compound & space group & theory & T$_{c}$ using a Morel–Anderson pseudopotential μ* of 0.10 [K] & T$_{c}$ using a Morel–Anderson pseudopotential μ* of 0.16 [K] \\
\hline
Bi3Se4 & R-3m & PBEsol+SOC & 3.3 & 1.6 \\